HfSiC2 [#115], (001) in-plane biaxial strain of -0.75%
functional: r²SCAN
volume: 13 Å³/atom

Mo3ReS6Se2 [#8], +4.5% [100]/[010] shear strain
functional: r2SCAN+D3(BJ)
mean distance to the nearest neighbour: 2.407 Å
shortest distance from Re to its first shell of neighbours: 2.355 Å
longest distance from Re to its first shell of neighbours: 2.490 Å

Li4FeSb2 (lithium iron antimonide) [#91]
functional: r²SCAN
largest atomic moment: 3.26 μB
magnetisation: 0.00 T
lead of parallel spins over the best other order: -84 meV per magnetic atom

Rb2CrVCl6 (rubidium chromium vanadium chloride) [#87]
functional: r2SCAN+U+rVV10
theoretical least direct gap: 1.50 eV

monoclinic lanthanum nickel manganite
functional: r2SCAN+U fit to orders
magnon bandwidth by the fit to orders: 169 meV
Curie-Weiss temperature by the fit to orders: 350 K
expt.: LaMn0.5Ni0.5O3 (alloy, orthorhombic, Pnma): Curie-Weiss temperature = 300 K

TmAu3 intermetallic [#51]
functional: PBE
density: 16.03 g/cm³
energy above competing phases: 24 meV/atom
states at Fermi level: 0.39 per eV per atom

Mg2Ni3Si Laves phase
functional: r²SCAN
phonon-limited resistivity at 300 K along the best direction in r2SCAN: 6.93 μΩ cm
ratio of the highest to the lowest resistivity by direction in r2SCAN: 3.49
phonon-limited resistivity at 77 K by Ziman's formula in r2SCAN: 1.40 μΩ cm
rise of the phonon-limited resistivity with temperature at 300 K: 0.39 % per K
Drude lifetime of the electrons at 300 K in r2SCAN: 25.8 fs
plasma energy in r2SCAN: 3.79 eV

TiO2 [Fd-3m]
functional: PBE
remark: doubtful
hole mass (harmonic mean over directions): 1.232 m_e
expt.: TiO2 (anatase, I41/amd): hole mass = 0.8 m_e (298 K)